When ScAgSrTe<sub>3</sub> [C2/m] is calculated with r2SCAN+rVV10, the volume is 29.6 Å³/atom.

We ran GFN1-xTB (tight binding) on TiSi<sub>3</sub>C<sub>4</sub> [P-4m2] and found that its volume is 11.3 Å³/atom.